Within r2SCAN+rVV10, ThInCsCl6 [P-31c, no. 163] is found to have an electric field gradient Vzz at Cs of 4.33 ×10²¹ V/m², a Cs-site field-gradient asymmetry parameter of 0.00, an absolute value of the nuclear quadrupole coupling constant of cesium of 0.359 MHz, a highest zero-field quadrupole resonance frequency of the Cs nuclei of 0.077 MHz, an electric field gradient Vzz at In of 1.76 ×10²¹ V/m² and an In-site field-gradient asymmetry parameter of 0.00. NiCu3O5 [P-1, no. 2] was studied in r2SCAN+U, where its average volume per atom equals 9.7 Å³/atom. AlGaY3Sb5 [R3m, no. 160] was studied in HSEsol+SOC, where its theoretical bandgap energy equals 0.55 eV. Within r2SCAN+rVV10, PaOAt2 [R3m] is found to have a valence band effective density of states Nv at room temperature of 3.1e+19 cm⁻³, a VB1–VB2 splitting in the spin channel of the VBM of 2.70 eV and an energy offset to the valence-band maximum of the other spin channel of 0.74 eV. CrMn7Ca7SrO21 [P1, no. 1] was studied in r2SCAN+U, where its local magnetic moment on Cr equals 1.46 Bohr magnetons. Ni5MgAs2 [Immm, no. 71] was studied in DFT (r2SCAN), where its electric field gradient Vzz at Mg equals 1.05 ×10²¹ V/m², its Mg-site field-gradient asymmetry parameter equals 0.73, its absolute value of the nuclear quadrupole coupling constant of magnesium equals 5.06 MHz, its highest zero-field quadrupole resonance frequency of the Mg nuclei equals 1.40 MHz, its electric field gradient Vzz at As equals 6.59 ×10²¹ V/m² and its As-site field-gradient asymmetry parameter equals 0.95. Within r2SCAN and r2SCAN+rVV10, Zn3TeSe2 [Cc, no. 9] is found to have an optical dielectric constant of 6.94, an ionic part of the relative permittivity of 2.87, an optical index n of 2.63, a linear birefringence of 0.006, a reflectance in the transparent region below the gap of 0.202 and an αe of 23.1 Å³ per formula unit. amorphous La–Hf–Al–O–N (23.4 at.% La, 10.4 at.% Hf, 9.5 at.% Al, 29.5 at.% O and 27.2 at.% N) was studied in r2SCAN+rVV10 (remark: a learned potential made the glass), where its cv (harmonic, 500 K) equals 0.364 kJ/(kg K) and its cv (harmonic, 600 K) equals 0.374 kJ/(kg K). Within r2SCAN+rVV10, BiK3Te3 [P2_13, no. 198] is found to have a me* (DOS) of 7.7 m0, a 300 K effective density of conduction-band states NC of 5.4e+20 cm⁻³, a spacing of the two lowest CBs of 0.00 eV, a hole mass of 4.5 m0, a DOS effective mass m*_DOS (holes) of 7.8 m0 and a valence band effective density of states Nv at room temperature of 5.5e+20 cm⁻³. Within DFT (r2SCAN), NbHf2Mg [P4/mmm, no. 123] is found to have a (ρλ)_max (worst transport axis) of 13.9 ×10⁻¹⁶ Ω m². Within DFT (r2SCAN), Mn2HfSi2 [I4/mmm, no. 139] is found to have an abs. cross section per particle volume (small sphere in water, 400–700 nm) of 16 μm²/μm³ and an abs. cross section per particle volume (small sphere in water, 700–1350 nm) of 5.9 μm²/μm³. Within DFT (r2SCAN), Y3Mg3PdCu2 [P-62m] is found to have a ħΩ_p of 3.7 eV, an rms electron speed at EF of 0.35 ×10⁶ m/s, a logarithmic average phonon frequency ω_log of 11 meV, a root-mean-square phonon energy ħω_2 weighted by electron–phonon coupling of 14 meV, a λ⟨ω²⟩ of 110 meV² and a phonon energy at which the cumulative electron-phonon coupling λ(ω) reaches half its total of 12 meV. Within DFT (r2SCAN), Rh2Mg [Cm, no. 8] is found to have an ε′(633 nm) of -13 and an imaginary dielectric function ε2(633 nm) of 26. Within r2SCAN+rVV10, Sn2Rb2O3 [R-3m, no. 166] is found to have a volumetric mass density of 4.76 g/cm³, an E_hull (compound itself excluded from the hull) of -53 meV atom⁻¹ and a cohesive energy of the solid of 4.04 eV/atom. Within DFT (r2SCAN), EuPdAl4Si2 [P4/mmm] is found to have an absolute value of the nuclear quadrupole coupling constant of palladium of 23.5 MHz, a highest zero-field quadrupole resonance frequency of the Pd nuclei of 7.06 MHz, an electric field gradient Vzz at Al of 2.48 ×10²¹ V/m², an Al-site field-gradient asymmetry parameter of 0.57, an absolute value of the nuclear quadrupole coupling constant of aluminum of 8.81 MHz and a highest zero-field quadrupole resonance frequency of the Al nuclei of 2.50 MHz. Cr3Ga [Pm-3n] was studied in DFT (r2SCAN), where its centroid of the Cr-projected phonon DOS equals 188 cm-1 and its centroid of the Ga-projected phonon DOS equals 174 cm-1.